Computed values

According to DFT (r2SCAN), Ca2CuMg2P3 in P63/mmc, hexagonal has a r²SCAN energy gap without spin-orbit interaction of 0.75 eV.
At the DFT (r2SCAN) level, KNbSe4Sr in P21/m, monoclinic shows a r²SCAN energy gap without spin-orbit interaction of 1.86 eV.
At the DFT (r2SCAN) level, C20H40N4P2 in P-1, triclinic shows a r²SCAN energy gap without spin-orbit interaction of 2.99 eV.
According to DFT (r2SCAN), Bi2O9PaRb3 in P-3m1, trigonal has a r²SCAN energy gap without spin-orbit interaction of 0.12 eV.
According to DFT (r2SCAN), C10H18O4 in P-1, triclinic has a r²SCAN energy gap without spin-orbit interaction of 3.57 eV.
According to DFT (r2SCAN), ordered Mg0.5Cd0.5S in R3m, rhombohedral has a r²SCAN energy gap without spin-orbit interaction of 2.42 eV.
According to DFT (r2SCAN), N6WZr3 in Cmc21, orthorhombic has a r²SCAN energy gap without spin-orbit interaction of 1.98 eV.
At the DFT (r2SCAN) level, Br5Ca6Cl7 in Amm2, orthorhombic shows a r²SCAN energy gap without spin-orbit interaction of 5.40 eV.
At the DFT (r2SCAN) level, PbFCl-type barium hydride bromide shows a r²SCAN energy gap without spin-orbit interaction of 3.49 eV.
According to DFT (r2SCAN), BiO6SbTi in P-31c, trigonal has a r²SCAN energy gap without spin-orbit interaction of 2.07 eV.
According to DFT (r2SCAN), Cd2InNaTe4 in I-42m, tetragonal has a r²SCAN energy gap without spin-orbit interaction of 1.42 eV.
At the DFT (r2SCAN) level, GeSe3Sn in P21/c, monoclinic shows a r²SCAN energy gap without spin-orbit interaction of 1.06 eV.